Simulation summary

At the r²SCAN level, NaVN2 (space group Cmce) shows a total magnetic moment per atom of 0.00 μB/atom.